{"formula": "β-Y2Si2O7", "sg": "C2/m", "xc": "diffusion Monte Carlo on cohesion (with LDA's fixed nodes, against r2SCAN+rVV10)", "DMC correction to the cohesive energy [eV atom⁻¹]": -0.04}
{"formula": "BaSr intermetallic", "sg": "P21/m, #11", "xc": "r2SCAN meta-GGA", "single-crystal elastic constant C11 [GPa]": 24.4, "single-crystal elastic constant C12 [GPa]": 2.3, "single-crystal elastic constant C13 [GPa]": 2.3, "single-crystal elastic constant C22 [GPa]": 21.7, "single-crystal elastic constant C23 [GPa]": 5.5, "single-crystal elastic constant C33 [GPa]": 22.5}
{"formula": "CdGeAsP", "sg": "I212121, #24", "case": "lithium substituting for cadmium (Li_Cd), under the most favorable growth conditions for the defect", "xc": "r2SCAN with HSE06 band edges", "E_form (EF at midgap) [eV]": 0.46}
{"formula": "Bi6O8S", "sg": "R-3", "xc": "r2SCAN meta-GGA", "E_hull [meV per atom]": 26, "cohesive energy [eV atom⁻¹]": 3.80, "density [g/cm^3]": 8.37, "DFT+SOC formation energy [eV atom⁻¹]": -1.010}
{"formula": "Be2Sn2AsP3", "sg": "C2, #5", "xc": "r2SCAN meta-GGA", "maximum phonon frequency [cm⁻¹]": 581, "ωLO,max at Γ [cm⁻¹]": 581, "phonon band centre [cm⁻¹]": 288, "Debye temperature from the mean phonon frequency [K]": 552, "largest gap in the phonon spectrum [cm⁻¹]": 119, "energy of zero-point lattice vibrations [meV per atom]": 53.5}
{"formula": "CaMg2Al intermetallic", "sg": "Cmcm, #63", "xc": "r2SCAN meta-GGA", "average net Bader charge per Ca atom [e]": 1.31, "average net Bader charge per Mg atom [e]": 0.84, "average net Bader charge per Al atom [e]": -2.98}
{"formula": "La4O4SeS2", "sg": "Amm2, #38", "xc": "r2SCAN meta-GGA", "bulk modulus divided by modulus of rigidity": 2.38, "longitudinal speed of sound [km/s]": 4.83, "transverse sound velocity [km/s]": 2.51, "Debye-averaged speed of sound [km/s]": 2.80, "Debye temperature θD [K]": 305, "theoretical minimum κL [W/(m·K)]": 0.73}
{"formula": "Zr3Pd intermetallic", "sg": "Cmcm, #63", "xc": "r2SCAN meta-GGA", "imaginary part of the interband dielectric function at 0.5 eV": 71, "imaginary part of the interband dielectric function at 0.75 eV": 58, "imaginary part of the interband dielectric function at 1 eV": 49, "imaginary part of the interband dielectric function at 1.25 eV": 45, "imaginary part of the interband dielectric function at 1.5 eV": 36, "imaginary part of the interband dielectric function at 2 eV": 26}
{"formula": "C3H5AuClN", "sg": "P21/m, #11", "xc": "r2SCAN+D3(BJ)", "mh* (harmonic average over directions) [mₑ]": 3.354}
{"formula": "silver iron chloride AgFeCl5", "sg": "C2/c, #15", "xc": "HSE06 hybrid DFT", "size of the largest magnetic moment inside any iron atomic sphere [Bohr magnetons]": 3.90, "size of the largest magnetic moment inside any silver atomic sphere [Bohr magnetons]": 0.32, "size of the largest magnetic moment inside any chlorine atomic sphere [Bohr magnetons]": 0.17}
{"formula": "LiTiCu4 intermetallic", "sg": "F-43m, #216", "xc": "LAK", "remark": "doubtful: it includes the strain energy of another functional's geometry", "formation energy from the elements [eV atom⁻¹]": 0.06}
{"formula": "lead zinc telluride PbZn6Te7", "sg": "R3m, #160", "case": "in the CdZn6Te7 lattice", "xc": "GGA-PBEsol", "CBM effective mass [mₑ]": 0.77}
{"formula": "amorphous In50Ge30Si20 oxide", "xc": "r2SCAN+rVV10", "remark": "a learned potential made the glass", "vibrational specific heat (harmonic, T = 100 K) [J/g·K]": 0.188, "vibrational specific heat (harmonic, T = 150 K) [J/g·K]": 0.275, "vibrational specific heat (harmonic, T = 200 K) [J/g·K]": 0.343, "vibrational specific heat (harmonic, T = 250 K) [J/g·K]": 0.395, "vibrational specific heat (harmonic, T = 300 K) [J/g·K]": 0.436, "vibrational specific heat (harmonic, T = 400 K) [J/g·K]": 0.492}
{"formula": "HfZr6In intermetallic", "sg": "P-6m2, #187", "xc": "GGA-PBEsol", "density of states within about 0.4 eV of the Fermi energy [states/eV per atom]": 0.995}
{"formula": "Pd2AuBi2 intermetallic", "sg": "Immm, #71", "xc": "r2SCAN meta-GGA", "formation energy from the elements [eV atom⁻¹]": -0.15}
{"formula": "Pt4Ag intermetallic", "sg": "R-3m, #166", "case": "(10-11) surface, d_slab = 4.8 Å", "xc": "HSE06 hybrid DFT", "density of states within about 0.2 eV of the Fermi energy [states/eV per atom]": 0.768}
{"formula": "barium zinc silicide Ba3Zn2Si4", "sg": "C2/m, #12", "xc": "r2SCAN meta-GGA", "Ba 5d partial density of states at the Fermi level per eV per Ba atom": 0.42, "Zn 3d partial density of states at the Fermi level per eV per Zn atom": 0.005, "Si 3p partial density of states at the Fermi level per eV per Si atom": 0.15}
{"formula": "VMoPt2 intermetallic", "sg": "P4/mmm, #123", "xc": "r2SCAN meta-GGA", "V spin moment magnitude (with SOC) [Bohr magnetons]": 1.10, "Mo spin moment magnitude (with SOC) [Bohr magnetons]": 0.59, "net spin moment with SOC [μB per formula unit]": 0.43}
{"formula": "alpha-BeSO4", "xc": "r2SCAN meta-GGA", "bulk modulus divided by modulus of rigidity": 0.99, "longitudinal speed of sound [km/s]": 5.86, "transverse sound velocity [km/s]": 3.84, "Debye-averaged speed of sound [km/s]": 4.21, "Debye temperature θD [K]": 553, "theoretical minimum κL [W/(m·K)]": 1.5}
{"formula": "SmNiP", "sg": "P63/mmc", "xc": "r2SCAN meta-GGA", "atomic volume [Å³ per atom]": 17.7}
{"formula": "Sc2Rh2Zn intermetallic", "sg": "C2/c, #15", "xc": "r2SCAN meta-GGA", "first-neighbor distance r(Rh–Zn) [Å]": 2.52, "first-neighbor distance r(Sc–Rh) [Å]": 2.69}
{"formula": "MoAl5 intermetallic", "sg": "P321, #150", "case": "(10-10) surface, terminated by Mo3Al17 over Mo4Al16", "xc": "r2SCAN meta-GGA", "electron work function [eV]": 4.03}
{"formula": "YScSn", "sg": "I4/mmm", "xc": "r2SCAN meta-GGA", "density of states at the Fermi level with spin-orbit coupling [per eV per atom]": 0.62}
{"formula": "Im-3m Ta(110) on P63/mmc BN(0001)", "xc": "r2SCAN+rVV10", "remark": "this method failed a lab check: work of separation", "work of separation (WoS) [J/m^2]": 0.472}
{"formula": "K2Li2BaBi2 intermetallic", "sg": "R-3m, #166", "xc": "HSE06+D3", "computed Eg^dir [eV]": 1.13, "density [g/cm^3]": 4.88}
{"formula": "Sc2Mo intermetallic", "sg": "C2/m, #12", "xc": "r2SCAN meta-GGA", "smallest molybdenum–molybdenum separation d_min [Å]": 2.50, "first-neighbor distance r(Sc–Mo) [Å]": 2.91}
{"formula": "Mo3Te2S4", "sg": "P3m1, #156", "xc": "HSE06+SOC", "intrinsic a-axis thermopower at 300 K [μV/K]": 4, "intrinsic a-axis thermopower at 600 K [μV/K]": -2, "intrinsic a-axis thermopower at 900 K [μV/K]": -10}
{"formula": "C12H20MgN2", "sg": "P-1, #2", "xc": "r2SCAN+rVV10 shifted to the HSE06 gap", "computed onset energy in excess of the band gap Eg [eV]": 0.03, "direct absorption onset at α = 10 μm⁻¹ [eV]": 2.84, "absorption coefficient at 589 nm from direct transitions [per μm]": 0.00, "maximum theoretical PV efficiency for a 0.5-micrometer-thick absorber (direct absorption only) [%]": 7.4}
{"formula": "interface of SrHf0.75Zr0.25O3 with La0.5Bi0.5Sc0.5Lu0.5O3, pseudomorphic on PrScO3(001)", "xc": "a dielectric-dependent hybrid+SOC", "remark": "this method failed a lab check: barrier for electrons", "conduction-band edge of La0.5Bi0.5Sc0.5Lu0.5O3 above that of SrHf0.75Zr0.25O3 [eV]": -1.098}
{"formula": "C26H46O4", "sg": "P-1, #2", "xc": "r2SCAN+rVV10 shifted to the HSE06 gap", "RI (long-wavelength limit)": 1.63, "ε∞": 2.67, "refractive index at 589 nm": 1.66, "static electronic birefringence": 0.122, "birefringence value (Δn) at λ = 589 nm": 0.138, "Vd": 38}
{"formula": "HfRh2Zn intermetallic", "sg": "Fm-3m, #225", "xc": "PET-OMat-S (machine-learned potential)", "wavenumber of the lowest-lying optical phonon at the Brillouin zone centre (negative if imaginary) [cm⁻¹]": 160.0}
{"formula": "amorphous Co61B34Fe5", "xc": "r2SCAN meta-GGA", "remark": "a learned potential made the glass", "density [g/cm^3]": 7.885, "mean coordination": 11.8, "mean bond length [Å]": 2.331, "energy of formation from the elements [eV atom⁻¹]": -0.0298}